According to r²SCAN, monoclinic Mg5InGa in #15 has a Drude plasma frequency of 5.68 eV, an RMS Fermi velocity of 8.96 ×10⁵ m/s, a ρλ of 14.8 ×10⁻¹⁶ Ω m², a minimum plasma energy ħω_p of 5.22 eV, a ħω_p (max) of 6.09 eV and a best-axis ρλ of 13.2 ×10⁻¹⁶ Ω m². At the r²SCAN level, trigonal TlGaCr2O8 in #164 shows a convex hull distance ΔE_hull of 13 meV atom⁻¹, a cohesive energy E_c of 4.65 eV/atom, a crystal density of 4.50 g cm⁻³ and a SOC-corrected formation energy of -1.752 eV/atom. According to r²SCAN+rVV10 with HSE06 band edges, Pnma GeSe(001) on F-43m LuNiSb(110) has a VBO (GeSe relative to LuNiSb) of -0.83 eV and a CBO (GeSe relative to LuNiSb) of 0.16 eV. According to rVV10, orthorhombic C5H3Br2N in #42 has an E_f of -0.07 eV/atom. According to r²SCAN, cubic Dy3Ni6Al2 in #229 (remark: metallic, and in good metals electrons carry most of the heat) has a κ_e (Wiedemann–Franz, 300 K) of 10 W/mK, a B/G ratio of 1.96, a compressional wave velocity of 4.65 km s⁻¹, a transverse elastic wave velocity v_t of 2.56 km s⁻¹, a mean sound velocity v_m of 2.86 km s⁻¹, a θ_D of 339 K and a minimum phonon thermal conductivity of 0.87 W/mK. At the r²SCAN+rVV10 level, orthorhombic POCl3 in #62 shows an average volume of phosphorus atoms by Bader partitioning of 5.1 Å^3, an average volume of oxygen atoms by Bader partitioning of 18.8 Å^3 and an average volume of chlorine atoms by Bader partitioning of 31.0 Å^3. At the r²SCAN+SOC level, Cd3SnS4 in I-42m shows an E_f of -0.62 eV/atom. At the r²SCAN+rVV10 shifted to the HSE06 gap level, BaCa2SnBr8 in P2/m shows an absorption threshold for vertical transitions at α = 1 μm⁻¹ of 3.95 eV, a theoretical absorption edge offset above E_g of 0.00 eV, an absorption threshold for vertical transitions at α = 10 μm⁻¹ of 4.18 eV, an α_direct at λ = 589 nm of 0.00 per μm and an ideal solar conversion efficiency of a 0.5 micron thick PV cell without phonon-assisted absorption of 0.0 %. At the r²SCAN+rVV10 level, triclinic C27H20Br2O3 in #1 shows a bulk modulus K of 12 GPa. At the r²SCAN level, monoclinic Ga4Ti7O20 in #12 shows a shear modulus of elasticity of 95 GPa and a modulus of elasticity in tension of 246 GPa. At the MACE-MPA-0 (machine-learned potential) level, trigonal Mg4Zn2S3Se3 in #156 (with the lattice vectors of Cd4Zn2S3Se3) shows a frequency of the lowest Γ-point optical mode (negative values denote imaginary frequencies) of 32.40 1/cm. At the HSE06 level, a neutral In-on-Zn antisite defect in hexagonal Zn2In3 in #194 (simulation box of 30 atoms) shows a density of states N(E) averaged over approximately E_F ± 0.4 eV of 0.325 states/eV per atom. At the r²SCAN level, orthorhombic MoFeAs2 in #26 shows a net spin moment of 0.58 Bohr magnetons per atom. According to HLE16, cubic potassium hexafluoroantimonate (KSbF6) in #225 has a direction-averaged optical dielectric constant of 1.512, a polarization-averaged long-wavelength refractive index of 1.230 and a refractive index difference n_e − n_o of 0.000. At the vdW-DF-C09 level, trigonal Si6C5Sn in #156 (under 0.5 GPa) shows a theoretical VBM–CBM gap of 0.00 eV. According to MACE-MPA-0 (machine-learned potential), rhombohedral In3Al2As5 in #160 has a cell volume per atom of 27.0 Å³/atom. According to r²SCAN+rVV10, trigonal CaB2F8 in #164 (ε_biax = -0.8% in the (0001) plane) has an average electron effective mass of 0.72 m₀. According to r²SCAN, Ca2AgGa6 in C2/m has a d_NN(Ga–Ga) of 2.62 Å, a distance between the nearest silver and gallium atoms of 2.65 Å and a distance between the nearest calcium and gallium atoms of 3.10 Å. According to r²SCAN+rVV10, Cu4P2O9 in Pnma (remark: doubtful: it includes the strain energy of another functional's geometry) has an E_f of -1.58 eV/atom. According to LDA, monoclinic Zn2SSe in #8 (uniaxial strain ε = -1% along [100]) has an average electron effective mass of 0.13 m₀. According to r²SCAN+U+rVV10, Tl3Cd2MnCl9 in P-3m1 has an effective mass of holes in the a–b plane of 0.75 m₀ and an effective mass of holes in the c direction of 0.86 m₀. At the r²SCAN+rVV10 level, tetragonal Sr2Pt3AgBi4 in #115 shows a cell volume per atom of 25.7 Å³/atom. According to PET-MAD-S 1.6 (machine-learned potential), rhombohedral BaLi4Sb2 in #166 (remark: without LO-TO splitting) has a top zone-centre optical mode of 364 1/cm. At the r²SCAN+U+rVV10 level, trigonal NiMn2O8 in #147 shows an E_f of -0.88 eV/atom. According to r²SCAN, V4Ga2N in I41/amd has an imaginary part of the interband dielectric function at 3 eV of 15 and an imaginary part of the interband dielectric function at 5 eV of 8.9. According to DD-PBE0, tetragonal SrPbN2 in #122 has a theoretical lowest direct bandgap of 1.132 eV. At the r²SCAN level, Ra4Cu2Sc2O9 in Fmmm shows a net spin moment of 0.00 Bohr magnetons per atom. At the PBE0 level, the complex formed by Al on the Zr site and H at an interstitial site in monoclinic zirconia shows a pairing energy (isolated defects minus complex) for Al_Zr (q = 0) + H_i (q = +1) ⇌ (Al_Zr-H_i) (q = +1) of 0.39 eV, a pairing energy (isolated defects minus complex) for Al_Zr (q = -1) + H_i (q = +1) ⇌ (Al_Zr-H_i) (q = 0) of 0.78 eV and a pairing energy (isolated defects minus complex) for Al_Zr (q = -1) + H_i (q = -1) ⇌ (Al_Zr-H_i) (q = -2) of 0.09 eV. At the r²SCAN+rVV10 level, TiIrS4 in P2/m shows an elastic tensor component C44 of 19.5 GPa, an elastic tensor component C55 of 20.5 GPa, an elastic tensor component C66 of 29.0 GPa, an elastic tensor component C15 of -13.8 GPa, an elastic tensor component C25 of 10.2 GPa and an elastic tensor component C35 of 2.0 GPa. At the PBEsol level, tetragonal SrMgPd6 in #123 (remark: without LO-TO splitting) shows a top zone-centre optical mode of 272 1/cm. According to r²SCAN, CuSb2 in Pnnm has an imaginary part of the interband dielectric function at 3 eV of 11 and an imaginary part of the interband dielectric function at 5 eV of 6.0. According to PET-OMat-S (machine-learned potential), TaNbCo3Ni3 in Amm2 has a cell volume per atom of 12.1 Å³/atom.